Simulation summary

optB88-vdW predicts that MgHfAu2 [Fm-3m] has a DOS within ~0.2 eV of EF of 0.496 states/eV per atom and a Fermi-surface average of vF of 6.510 10⁵ m/s.

HSE12s predicts that Cu2TiP2 [P-3m1] has a DOS within ~0.2 eV of EF of 0.115 states/eV per atom.

r2SCAN+SOC predicts that the (11-20) facet of PdCu2Sn2 [P-6m2] (8.8 Å thin film) (remark: doubtful) has a DOS within ~0.2 eV of EF of 0.466 states/eV per atom.

r²SCAN gives Pt2In3 [P-3m1] (ε = -3% along [11-20], all other strain components zero) a DOS within ~0.2 eV of EF of 0.214 states/eV per atom and an applied uniaxial stress (σ > 0 for tension) of -5.618 GPa.